| Formula | Symmetry | Method | Remark | Result | expt. |
|---|---|---|---|---|---|
| titanium dioxide | P4_2/nmc, #137 | PBE | - | mean electronic dielectric constant ε∞ 7.860; orientationally averaged refractive index in the long-wavelength limit 2.804; birefringence (ne − no) -0.481 | TiO2 (phase not stated): refractive index = 2.71 (polymorph); TiO2 (rutile, P42/mnm): electronic permittivity = 7.37 (weighted mean over directions), size of the birefringence = 0.287 (visible) |
| TiSiC2 | P3m1, #156 | PBEsol | doubtful | mean electronic dielectric constant ε∞ 14.05; κl,avg (300 K) 86.62 W m⁻¹ K⁻¹; κ_lat ⊥ c at 300 K 101.9 W m⁻¹ K⁻¹; lattice contribution to the c-axis thermal conductivity at 300 K 56.08 W m⁻¹ K⁻¹; isotopically pure lattice thermal conductivity κ_pure at 300 K, averaged over x, y and z 92.50 W m⁻¹ K⁻¹; orientationally averaged refractive index in the long-wavelength limit 3.748 | - |